Computed values

Mg<sub>6</sub>ScS<sub>8</sub> [No. 225]
functional: r²SCAN
Sc 3d contribution to N(E<sub>F</sub>) in states per eV per Sc atom: 0.036
S 3p contribution to N(E<sub>F</sub>) in states per eV per S atom: 0.79

BaPdSb [No. 194]
functional: r2SCAN+rVV10
Ba 5d contribution to N(E<sub>F</sub>) in states per eV per Ba atom: 0.32
Pd 4d contribution to N(E<sub>F</sub>) in states per eV per Pd atom: 0.54
Sb 5s contribution to N(E<sub>F</sub>) in states per eV per Sb atom: 0.020
Sb 5p contribution to N(E<sub>F</sub>) in states per eV per Sb atom: 1.09

UFe5Sn [Pnma]
functional: r²SCAN
U 6d contribution to N(E<sub>F</sub>) in states per eV per U atom: 0.40
U 5f contribution to N(E<sub>F</sub>) in states per eV per U atom: 1.31
Fe 3d contribution to N(E<sub>F</sub>) in states per eV per Fe atom: 0.41
Sn 5s contribution to N(E<sub>F</sub>) in states per eV per Sn atom: 0.020
Sn 5p contribution to N(E<sub>F</sub>) in states per eV per Sn atom: 0.35

Fe<sub>4</sub>Rh<sub>3</sub>Pt [No. 51]
functional: r²SCAN
Fe 3d contribution to N(E<sub>F</sub>) in states per eV per Fe atom: 1.06
Rh 4d contribution to N(E<sub>F</sub>) in states per eV per Rh atom: 0.32
Pt 5d contribution to N(E<sub>F</sub>) in states per eV per Pt atom: 0.28

CoNi<sub>2</sub>Sn<sub>4</sub> [No. 12]
functional: r²SCAN
Co 3d contribution to N(E<sub>F</sub>) in states per eV per Co atom: 0.87
Ni 3d contribution to N(E<sub>F</sub>) in states per eV per Ni atom: 0.46
Sn 5s contribution to N(E<sub>F</sub>) in states per eV per Sn atom: 0.051
Sn 5p contribution to N(E<sub>F</sub>) in states per eV per Sn atom: 0.33

RbRuOsO6 [Imma]
functional: r²SCAN
Ru 4d contribution to N(E<sub>F</sub>) in states per eV per Ru atom: 0.34
Os 5d contribution to N(E<sub>F</sub>) in states per eV per Os atom: 0.62
O 2p contribution to N(E<sub>F</sub>) in states per eV per O atom: 0.15

RhPd<sub>5</sub>Zn<sub>6</sub> [No. 65]
functional: r²SCAN
Rh 4d contribution to N(E<sub>F</sub>) in states per eV per Rh atom: 0.38
Pd 4d contribution to N(E<sub>F</sub>) in states per eV per Pd atom: 0.16
Zn 3d contribution to N(E<sub>F</sub>) in states per eV per Zn atom: 0.007

Pt<sub>2</sub>PdSn [No. 123]
functional: r²SCAN
Pt 5d contribution to N(E<sub>F</sub>) in states per eV per Pt atom: 0.24
Pd 4d contribution to N(E<sub>F</sub>) in states per eV per Pd atom: 0.18
Sn 5s contribution to N(E<sub>F</sub>) in states per eV per Sn atom: 0.001
Sn 5p contribution to N(E<sub>F</sub>) in states per eV per Sn atom: 0.073

Pd<sub>15</sub>CuBi<sub>4</sub> [No. 123]
functional: r²SCAN
Pd 4d contribution to N(E<sub>F</sub>) in states per eV per Pd atom: 0.29
Cu 3d contribution to N(E<sub>F</sub>) in states per eV per Cu atom: 0.10
Bi 6s contribution to N(E<sub>F</sub>) in states per eV per Bi atom: 0.024
Bi 6p contribution to N(E<sub>F</sub>) in states per eV per Bi atom: 0.36

SrV<sub>7</sub>O<sub>12</sub> [No. 12]
functional: r2SCAN+U
Sr 4d contribution to N(E<sub>F</sub>) in states per eV per Sr atom: 0.014
V 3d contribution to N(E<sub>F</sub>) in states per eV per V atom: 0.37
O 2p contribution to N(E<sub>F</sub>) in states per eV per O atom: 0.062

Ti<sub>2</sub>Ag<sub>3</sub> [No. 129]
functional: r²SCAN
Ti 3d contribution to N(E<sub>F</sub>) in states per eV per Ti atom: 0.73
Ag 4d contribution to N(E<sub>F</sub>) in states per eV per Ag atom: 0.028

La8In3Ga [Cmc21]
functional: r²SCAN
La 5d contribution to N(E<sub>F</sub>) in states per eV per La atom: 1.09
La 4f contribution to N(E<sub>F</sub>) in states per eV per La atom: 0.12
In 5s contribution to N(E<sub>F</sub>) in states per eV per In atom: 0.036
In 5p contribution to N(E<sub>F</sub>) in states per eV per In atom: 0.34
Ga 4s contribution to N(E<sub>F</sub>) in states per eV per Ga atom: 0.035
Ga 4p contribution to N(E<sub>F</sub>) in states per eV per Ga atom: 0.32

Nb2Co [I4/mcm]
functional: r²SCAN
Nb 4d contribution to N(E<sub>F</sub>) in states per eV per Nb atom: 0.81
Co 3d contribution to N(E<sub>F</sub>) in states per eV per Co atom: 0.52

CaSb<sub>3</sub> [No. 12]
functional: r2SCAN+rVV10
Ca 3d contribution to N(E<sub>F</sub>) in states per eV per Ca atom: 0.068
Sb 5s contribution to N(E<sub>F</sub>) in states per eV per Sb atom: 0.020
Sb 5p contribution to N(E<sub>F</sub>) in states per eV per Sb atom: 0.19

FeTi<sub>6</sub>S<sub>12</sub> [No. 12]
functional: r²SCAN
Fe 3d contribution to N(E<sub>F</sub>) in states per eV per Fe atom: 0.47
Ti 3d contribution to N(E<sub>F</sub>) in states per eV per Ti atom: 0.61
S 3p contribution to N(E<sub>F</sub>) in states per eV per S atom: 0.058

La<sub>3</sub>Mg<sub>7</sub>Pt<sub>4</sub> [No. 12]
functional: r²SCAN
La 5d contribution to N(E<sub>F</sub>) in states per eV per La atom: 1.18
La 4f contribution to N(E<sub>F</sub>) in states per eV per La atom: 0.13
Pt 5d contribution to N(E<sub>F</sub>) in states per eV per Pt atom: 0.17

HfRhPdPt [No. 47]
functional: r²SCAN
Hf 5d contribution to N(E<sub>F</sub>) in states per eV per Hf atom: 0.19
Rh 4d contribution to N(E<sub>F</sub>) in states per eV per Rh atom: 1.29
Pd 4d contribution to N(E<sub>F</sub>) in states per eV per Pd atom: 0.79
Pt 5d contribution to N(E<sub>F</sub>) in states per eV per Pt atom: 0.78

Ca2Pt4InAl3 [P-4m2]
functional: r²SCAN
Ca 3d contribution to N(E<sub>F</sub>) in states per eV per Ca atom: 0.29
Pt 5d contribution to N(E<sub>F</sub>) in states per eV per Pt atom: 0.28
In 5s contribution to N(E<sub>F</sub>) in states per eV per In atom: 0.051
In 5p contribution to N(E<sub>F</sub>) in states per eV per In atom: 0.48
Al 3p contribution to N(E<sub>F</sub>) in states per eV per Al atom: 0.39

Pd<sub>6</sub>Ag<sub>5</sub>Au [No. 12]
functional: r²SCAN
Pd 4d contribution to N(E<sub>F</sub>) in states per eV per Pd atom: 0.74
Ag 4d contribution to N(E<sub>F</sub>) in states per eV per Ag atom: 0.036
Au 5d contribution to N(E<sub>F</sub>) in states per eV per Au atom: 0.075

Ba<sub>3</sub>Pt<sub>8</sub>Au [No. 160]
functional: r²SCAN
Ba 5d contribution to N(E<sub>F</sub>) in states per eV per Ba atom: 0.31
Pt 5d contribution to N(E<sub>F</sub>) in states per eV per Pt atom: 0.64
Au 5d contribution to N(E<sub>F</sub>) in states per eV per Au atom: 0.068

RbNaAl2Si2 [P4mm]
functional: r²SCAN
Al 3p contribution to N(E<sub>F</sub>) in states per eV per Al atom: 0.038
Si 3p contribution to N(E<sub>F</sub>) in states per eV per Si atom: 0.31

PdAuAl<sub>2</sub> [No. 123]
functional: r²SCAN
Pd 4d contribution to N(E<sub>F</sub>) in states per eV per Pd atom: 0.12
Au 5d contribution to N(E<sub>F</sub>) in states per eV per Au atom: 0.060
Al 3p contribution to N(E<sub>F</sub>) in states per eV per Al atom: 0.21

Ca<sub>2</sub>MgSn [No. 225]
functional: r²SCAN
Ca 3d contribution to N(E<sub>F</sub>) in states per eV per Ca atom: 0.44
Sn 5s contribution to N(E<sub>F</sub>) in states per eV per Sn atom: 0.028
Sn 5p contribution to N(E<sub>F</sub>) in states per eV per Sn atom: 0.080

CaRh6Ge4 [P-6m2]
functional: r²SCAN
Ca 3d contribution to N(E<sub>F</sub>) in states per eV per Ca atom: 0.15
Rh 4d contribution to N(E<sub>F</sub>) in states per eV per Rh atom: 0.52
Ge 4s contribution to N(E<sub>F</sub>) in states per eV per Ge atom: 0.052
Ge 4p contribution to N(E<sub>F</sub>) in states per eV per Ge atom: 0.14